compound & symmetry & method & result \\
\hline
Ru2Rh4Pt3 & C2/m, monoclinic & DFT (r2SCAN) & distance to the convex hull 14 meV per atom; atomisation energy per atom 5.74 eV/atom; electronic DOS g(EF) 0.99 per eV per atom; Sommerfeld parameter γ from the bare DOS at EF 21.06 mJ/(mol K²); ρ 15.59 g/cc; DFT+SOC formation energy -0.029 eV/atom \\
YTi2Pt9 & P4/mmm, tetragonal & DFT (r2SCAN) & distance to the convex hull 0.0 meV per atom; atomisation energy per atom 6.36 eV/atom; electronic DOS g(EF) 0.32 per eV per atom; Sommerfeld parameter γ from the bare DOS at EF 9.1 mJ/(mol K²); ρ 17.04 g/cc; DFT+SOC formation energy -0.951 eV/atom \\
MgPt15Zn4 & P4/mmm & DFT (r2SCAN) & distance to the convex hull 0.0 meV per atom; atomisation energy per atom 5.06 eV/atom; electronic DOS g(EF) 0.91 per eV per atom; Sommerfeld parameter γ from the bare DOS at EF 42.8 mJ/(mol K²); ρ 17.96 g/cc; DFT+SOC formation energy -0.391 eV/atom \\
InSi23 & Pm-3n, cubic & DFT (r2SCAN) & phonon contribution to the entropy (T = 50 K) 31 J/(mol K); phonon contribution to the entropy (T = 100 K) 120 J/(mol K); phonon contribution to the entropy (T = 200 K) 326 J/(mol K); phonon contribution to the entropy (T = 298 K) 506 J/(mol K); phonon contribution to the entropy (T = 600 K) 881 J/(mol K); phonon contribution to the entropy (T = 1000 K) 1176 J/(mol K) \\